With r²SCAN+rVV10 with HSE06 band edges, we obtain for a Li dopant on a Sr site (Li_Sr) in SrIn2S4 (Fddd) (Wyckoff 8b, (x, y, z) = (0.12, 0.12, 0.62)) (remark: further charges may be stable) an emission bandwidth at 300 K for electron capture by a center of charge 0 of 0.44 eV.

Calculations on a Si dopant on an As site (Si_As) in ZnAs2 (P43212) (Wyckoff 8b, (x, y, z) = (0.17, 0.69, 0.45)) with r²SCAN with HSE06 band edges yield an emission bandwidth at 300 K for electron capture by a center of charge 0 of 0.18 eV.

Calculations on a Si dopant on a B site (Si_B) in H-LaBO3 with r²SCAN with HSE06 band edges yield an emission FWHM at 300 K for hole capture in charge state -1 of 0.78 eV.

With r²SCAN with HSE06 band edges, we obtain for a Zn monovacancy (V_Zn) in Zn3BeS4 (I-42m) (Wyck. 2a, frac. coords. 0 0 0) an emission bandwidth at 300 K for electron capture by a center of charge -1 of 0.37 eV.

Calculations on a Mg dopant on a Sc site (Mg_Sc) in Sc2WO6 (P42/mnm) with r²SCAN with HSE06 band edges (remark: further charges may be stable) yield an emission bandwidth at 300 K for electron capture by a center of charge 0 of 0.71 eV.

Calculations on Mn on Li's site in Li2TaNbO6 (R3) (site 3a at 0 0 0) with r²SCAN with HSE06 band edges (remark: further charges may be stable) yield an emission FWHM at 300 K for hole capture in charge state +2 of 0.73 eV.

With HSE06, we obtain for a N monovacancy (V_N) in orthorhombic ZnSiN2 (Wyck. 4a, frac. coords. 0.11 0.15 0.41) (remark: further charges may be stable) an emission FWHM at 300 K for hole capture in charge state 0 of 0.59 eV.

With r²SCAN+rVV10 with HSE06 band edges, we obtain for a C dopant on a Sb site (C_Sb) in orthorhombic Sb2Se3 (Pnma) (Wyckoff 4c, x = 0.36, y = 0.25, z = 0.96) an emission FWHM at 300 K for hole capture in charge state -1 of 0.29 eV.